- BiSeCl (bismuth selenide chloride) (No. 186): HSE06+D3 volume of the unit cell (6 atoms) 182.8 Å³, volume per atom 30.46 Å³
- ZrAg2 (No. 139): DFT-r2SCAN volume of the unit cell 113.5 Å³, number of formula units Z 2, volume per atom 18.91 Å³
- Ni2O(SO4) (No. 141): r2SCAN+U volume of the unit cell (Z = 4) 349.1 Å³, volume per atom 10.91 Å³
- Cu2InSe3 (No. 9): DFT-r2SCAN volume of the unit cell (24 atoms) 551.3 Å³, volume per atom 22.97 Å³
- AgCuIn2 (No. 156): DFT-PBEsol volume of the unit cell 76.78 Å³, number of atoms in the cell 4, volume per atom 19.19 Å³
- Ga3AlN2P2 (No. 156): DFT-PBEsol volume of the unit cell 121.4 Å³, number of formula units Z 1, volume per atom 15.18 Å³
- AgAuTe2 (No. 12): DFT-PBEsol volume of the unit cell (8 atoms) 203.1 Å³
- tetragonal potassium metaniobate: DFT-PBE volume of the unit cell (5 atoms) 67.14 Å³, volume per atom 13.43 Å³
- Y2NCl2 (P-3m1): r2SCAN+D4 volume of the unit cell 103.0 Å³, number of atoms in the cell 5
- CaZn3S4 (No. 31): DFT-r2SCAN volume of the unit cell (Z = 2) 333.3 Å³
- Ba2SrSb2 (No. 164): DFT-r2SCAN volume of the unit cell 215.4 Å³, number of formula units Z 1
- ordered Na0.75Li0.25ReO4 (No. 1): DFT-HSE06 volume of the unit cell (24 atoms) 447.8 Å³, volume per atom 18.66 Å³
- ScBiO3 (No. 155): DFT-PBE volume of the unit cell (hexagonal axes) 430.4 Å³, number of atoms in the cell 30
- SrSnHf2O6 (No. 123): DFT-PBE volume of the unit cell 141.6 Å³, number of formula units Z 1
- Na2H2S (C2/c): PET-MAD-S 1.6 (machine-learned potential) volume of the unit cell (Z = 4) 290.6 Å³
- ZnCu3S4 (No. 215): DFT-r2SCAN volume of the unit cell 142.4 Å³, number of atoms in the cell 8
- Ba6N3I2Cl (No. 164): DFT-r2SCAN volume of the unit cell 366.4 Å³, number of atoms in the cell 12
- ZrTa2NbN4 (P4mm): DFT-r2SCAN volume of the unit cell (8 atoms) 87.94 Å³
- WTe2 (tungsten(IV) telluride) (No. 166): r2SCAN+rVV10 volume of the unit cell (hexagonal axes, 18 atoms) 469.3 Å³
- V4Mn2C3 (No. 123): DFT-r2SCAN volume of the unit cell (9 atoms) 94.32 Å³
- Nb4WC2N3 (No. 187): r2SCAN+SOC volume of the unit cell (10 atoms) 108.8 Å³, volume per atom 10.88 Å³
- BiCO3 (No. 166): r2SCAN+rVV10 volume of the unit cell (hexagonal axes) 399.0 Å³, number of formula units Z 6
- Ti4Ni5Ga (No. 123): PET-OMat-S (machine-learned potential) volume of the unit cell (Z = 1) 133.6 Å³
- Cs2AgNp3S8 (P1): r2SCAN+rVV10 volume of the unit cell (14 atoms) 446.6 Å³
- ordered In0.5Ga0.5As0.5Sb0.5 (No. 160): DFT-PBEsol volume of the unit cell (hexagonal axes) 683.0 Å³, number of atoms in the cell 24
- BaAl4GeSi2 (No. 123): DFT-PBEsol volume of the unit cell 168.3 Å³, number of atoms in the cell 8
- LaCdSi (No. 109): PET-OMAD-S (machine-learned potential) volume of the unit cell (Z = 4) 289.8 Å³
- Ti4Fe5Al (No. 123): DFT-r2SCAN volume of the unit cell 124.3 Å³, number of formula units Z 1, volume per atom 12.43 Å³
- HfZrTa2N4 (Pmm2): MACE-MPA-0 (machine-learned potential) volume of the unit cell 89.67 Å³, number of formula units Z 1, volume per atom 11.21 Å³
- Mn3Fe2Sb(PO4)6 (No. 1): r2SCAN+U volume of the unit cell (36 atoms) 443.9 Å³
- GaNbO4 (gallium orthoniobate) (No. 13): AM05 volume of the unit cell 129.1 Å³, number of formula units Z 2
- α-Ti (P63/mmc): DFT-PBE volume of the unit cell 34.59 Å³, number of atoms in the cell 2, volume per atom 17.30 Å³